First-principles data

At the WC level, In4CuNi (I422) shows a cell volume of 222.7 Å³ and a number of formula units Z of 2. At the PET-MAD-S 1.6 (machine-learned potential) level, Li3SbTe4 (Cmmm) shows a cell volume (Z = 2) of 409.0 Å³. At the DFT-r2SCAN level, ThCeO4 (P4/nmm) shows a cell volume of 168.5 Å³ and a number of atoms in the cell of 12. According to DFT-HSE06, Al3Cu3Zr2Sc (Amm2) has a cell volume (18 atoms) of 300.0 Å³. According to DFT (LDA), hcp Hf (P63/mmc) has a cell volume (2 atoms) of 41.81 Å³. At the DFT-PBEsol level, ZnZr2Ti (P4/mmm) (remark: doubtful: it relaxed to a cell whose proportions differ from the given one's by over 8%) shows a cell volume of 75.29 Å³, a number of atoms in the cell of 4 and a volume per atom of 18.82 Å³. At the DFT-PBE level, Ga4AgPt (P4/mmm) shows a cell volume of 119.0 Å³ and a number of formula units Z of 1. At the SCAN+rVV10 level, Pb5Se3Te2 (Immm) shows a cell volume (20 atoms) of 616.8 Å³.